Computed values

crystal & symmetry & theory & remark & volume of the conventional unit cell (hexagonal axes) [Å³] & number of atoms in the cell \\
\hline
ZnGeS₃ & R-3 & DFT (PBEsol) & doubtful: it relaxed to a cell whose proportions differ from the given one's by over 8% & 569.0 & 30 \\